First-principles data

According to r2SCAN+rVV10, Sb2Te3 in Pnma has a calculated min. direct gap of 0.72 eV.